Ca4NiO6 in R-3c, interstitial Ca by hybrid DFT (HSE06) (remark: further charges may be stable) -> (2+/1+) CTL above the VBM 1.47 eV, (2+/1+) CTL below the CBM 1.57 eV
Ba2Si (barium silicide) in Pnma, La_Ba center, site 4c at 0.15 0.25 0.58 by r2SCAN with HSE06 band edges (remark: further charges may be stable; Its formation energy is below zero at every Fermi level, so either the crystal takes up this defect in bulk, or a competing phase that would limit it isn't listed) -> (1+/0) CTL above the VBM 0.30 eV, (1+/0) CTL below the CBM 0.00 eV